Computed values

A v_O center in Hf7ZrO16 [P-1, triclinic] (2i Wyckoff site with reduced coordinates (0.24, 0.95, 0.36)) was studied in r2SCAN with HSE06 band edges (remark: further charges may be stable), where its ZPL for capture of a valence-band hole (initial charge state +1) equals 3.43 eV, its Franck–Condon shift for hole capture at charge +1 equals 1.09 eV, its mean phonon energy Eph for capture of a hole by the +1 charge state equals 52 meV, its lower bound on the Huang–Rhys factor S for hole capture in charge state +1 equals 21.0 and its emission peak energy for radiative hole capture in charge state +1 equals 2.34 eV. A Cl_O center in Ba3(AsO4)2 [R-3m, rhombohedral] (multiplicity 6, Wyckoff letter c, fractional position 0, 0, 0.33) was studied in r2SCAN with HSE06 band edges (remark: further charges may be stable), where its ZPL for capture of a valence-band hole (initial charge state -1) equals 3.53 eV, its Franck–Condon shift for hole capture at charge -1 equals 1.16 eV, its mean phonon energy Eph for capture of a hole by the -1 charge state equals 63 meV, its lower bound on the Huang–Rhys factor S for hole capture in charge state -1 equals 18.5, its classical barrier height Eb for nonradiative h⁺ capture at q = -1 equals 1.21 eV and its emission peak energy for radiative hole capture in charge state -1 equals 2.37 eV. Within r2SCAN+rVV10 with HSE06 band edges, a F_Te center in Ag2Al2TeSe3 [C2, monoclinic] is found to have a 0–0 transition energy for electron capture starting from charge state 0 of 1.27 eV, a relaxation energy E_rel (electron capture, initial charge 0) of 0.36 eV, a mean phonon energy of the q → q − 1 electron-capture transition with q = 0 of 30 meV, a S (Huang–Rhys, lower bound) for e⁻ capture at q = 0 of 12.1, a classical ΔEb for nonradiative electron capture at charge 0 of 0.58 eV and an emission peak energy for radiative electron capture in charge state 0 of 0.91 eV. Within r2SCAN with HSE06 band edges, a N_O center in Ba3P6O6N8 [P-3, trigonal] is found to have a 0–0 transition energy for electron capture starting from charge state 0 of 4.61 eV. A N_O center in Ag2Ta4O11 [R-3c, rhombohedral] (Wyckoff site 36f, x = 0.03, y = 0.28, z = 0.53) was studied in r2SCAN with HSE06 band edges, where its 0–0 transition energy for electron capture starting from charge state 0 equals 2.65 eV, its relaxation energy E_rel (electron capture, initial charge 0) equals 0.93 eV, its mean phonon energy of the q → q − 1 electron-capture transition with q = 0 equals 54 meV, its S (Huang–Rhys, lower bound) for e⁻ capture at q = 0 equals 17.1, its classical ΔEb for nonradiative electron capture at charge 0 equals 0.80 eV and its emission peak energy for radiative electron capture in charge state 0 equals 1.72 eV. A Se_Cd center in MgCd4Se5 [I-4, tetragonal] was studied in r2SCAN+rVV10 with HSE06 band edges, where its 0–0 transition energy for electron capture starting from charge state +1 equals 1.33 eV, its relaxation energy E_rel (electron capture, initial charge +1) equals 0.59 eV, its mean phonon energy of the q → q − 1 electron-capture transition with q = +1 equals 20 meV, its classical ΔEb for nonradiative electron capture at charge +1 equals 0.24 eV, its emission peak energy for radiative electron capture in charge state +1 equals 0.75 eV and its photoluminescence linewidth at room temperature for recombination of a conduction-band electron with the defect in charge state +1 equals 0.42 eV. Within r2SCAN with HSE06 band edges, Si on Sb's site in Ba2ScSbO6 [Fm-3m] (remark: further charges may be stable) is found to have a 0–0 transition energy for electron capture starting from charge state 0 of 4.00 eV, a relaxation energy E_rel (electron capture, initial charge 0) of 1.23 eV, a mean phonon energy of the q → q − 1 electron-capture transition with q = 0 of 59 meV, a S (Huang–Rhys, lower bound) for e⁻ capture at q = 0 of 21.0, a classical ΔEb for nonradiative electron capture at charge 0 of 1.57 eV and an emission peak energy for radiative electron capture in charge state 0 of 2.78 eV. Within r2SCAN with HSE06 band edges, a N_S center in Ag2InGaS4 [I-4, tetragonal] is found to have a 0–0 transition energy for electron capture starting from charge state 0 of 1.07 eV, a relaxation energy E_rel (electron capture, initial charge 0) of 0.18 eV, a mean phonon energy of the q → q − 1 electron-capture transition with q = 0 of 39 meV, a S (Huang–Rhys, lower bound) for e⁻ capture at q = 0 of 4.7, a classical ΔEb for nonradiative electron capture at charge 0 of 1.07 eV and an emission peak energy for radiative electron capture in charge state 0 of 0.89 eV. Within DD-RSH-CAM, a Zn_Cu center in cuprite (Cu2O) is found to have a ZPL for capture of a valence-band hole (initial charge state 0) of 1.43 eV, a Franck–Condon shift for hole capture at charge 0 of 0.37 eV, a mean phonon energy Eph for capture of a hole by the 0 charge state of 47 meV, a classical barrier height Eb for nonradiative h⁺ capture at q = 0 of 0.75 eV, an emission peak energy for radiative hole capture in charge state 0 of 1.06 eV and a free-to-bound emission linewidth at room temperature (hole capture in charge state 0) of 0.37 eV. Within r2SCAN with HSE06 band edges, a Nb_W center in Y6WO12 [R-3, rhombohedral] is found to have a 0–0 transition energy for electron capture starting from charge state 0 of 3.55 eV, a relaxation energy E_rel (electron capture, initial charge 0) of 1.19 eV, a mean phonon energy of the q → q − 1 electron-capture transition with q = 0 of 52 meV, a S (Huang–Rhys, lower bound) for e⁻ capture at q = 0 of 22.6, a classical ΔEb for nonradiative electron capture at charge 0 of 1.18 eV and an emission peak energy for radiative electron capture in charge state 0 of 2.37 eV. Interstitial O in SnB2O3F2 [P31m] was studied in r2SCAN+rVV10 with HSE06 band edges (remark: further charges may be stable), where its ZPL for capture of a valence-band hole (initial charge state -1) equals 3.01 eV, its Franck–Condon shift for hole capture at charge -1 equals 1.91 eV, its mean phonon energy Eph for capture of a hole by the -1 charge state equals 53 meV, its lower bound on the Huang–Rhys factor S for hole capture in charge state -1 equals 36.0, its classical barrier height Eb for nonradiative h⁺ capture at q = -1 equals 0.16 eV and its emission peak energy for radiative hole capture in charge state -1 equals 1.10 eV. A Cl_O center in LiCuO [I4/mmm, tetragonal] was studied in r2SCAN with HSE06 band edges, where its ZPL for capture of a valence-band hole (initial charge state 0) equals 1.19 eV, its Franck–Condon shift for hole capture at charge 0 equals 0.19 eV, its mean phonon energy Eph for capture of a hole by the 0 charge state equals 58 meV, its lower bound on the Huang–Rhys factor S for hole capture in charge state 0 equals 3.3, its classical barrier height Eb for nonradiative h⁺ capture at q = 0 equals 1.26 eV and its emission peak energy for radiative hole capture in charge state 0 equals 0.99 eV.